rocksaline MgWN₂; HSE; volume of the conventional unit cell (8 atoms): 76.67 Å³
Th₆O₆Te₅Cl₂ (I4mm, No. 107); r²SCAN+rVV10; volume of the conventional unit cell: 828.8 Å³; number of formula units Z: 2; volume per atom: 21.81 Å³
Zr₃GeO₈ (I4̄2m, No. 121); MACE-MPA-0+D3(BJ) (machine-learned potential); volume of the conventional unit cell (Z = 2): 269.4 Å³; volume per atom: 11.22 Å³
Cr₂MnSbO₆ (R3, No. 146); PBE+U; volume of the conventional unit cell (hexagonal axes, Z = 3): 348.3 Å³; volume per atom: 11.61 Å³